First-principles data

SevenNet-l3i5 (machine-learned potential) gives Au₄ZnCdO₈ (F4̄3m, no. 216) a volume of the conventional unit cell (56 atoms) of 794.3 Å³.
DFT-PBEsol gives Na6AgAuO2 (P-6m2) a unit cell volume of 221.5 Å³ and a number of formula units Z of 1.
BLYP gives Sr₂CaLaIr (P4/mmm, no. 123) a unit cell volume of 203.0 Å³, a number of atoms in the cell of 5 and a volume per atom of 40.60 Å³.
rev-vdW-DF2 gives Ti₂Sn₃S₂Se₈ (P3m1, no. 156) a unit-cell volume of 359.9 Å³ and a number of atoms in the cell of 15.
r2SCAN+rVV10 predicts that 2H-tantalum(IV) selenide has a unit cell volume (Z = 2) of 133.6 Å³ and a volume per atom of 22.26 Å³.
DFT-r2SCAN gives CuScSnSe₃ (Pnma, no. 62) a unit cell volume (24 atoms) of 570.0 Å³ and a volume per atom of 23.75 Å³.
DFT-PBE gives face-centered cubic elemental tin a conventional cell volume (4 atoms) of 112.7 Å³.
r2SCAN+rVV10 predicts that titania (Fd3̄m, no. 227) has a unit cell volume (Z = 8) of 579.6 Å³ and a volume per atom of 24.15 Å³.
DFT-PBE predicts that HfZr₃O₈ (I4̄2m, no. 121) has a volume of the conventional unit cell of 550.5 Å³ and a number of formula units Z of 4.
MACE-MPA-0 (machine-learned potential) gives Pb₂CuO₃ (Immm, no. 71) a unit cell volume (Z = 2) of 187.6 Å³ and a volume per atom of 15.63 Å³.
PET-MAD-S 1.6 (machine-learned potential) gives Cs₂AgLaCl₆ (Fm3̄m, no. 225) a unit cell volume of 1322 Å³ and a number of atoms in the cell of 40.
DFT-r2SCAN gives Y₃Rh₄In (P4/mmm, no. 123) a conventional cell volume (Z = 1) of 151.4 Å³ and a volume per atom of 18.92 Å³.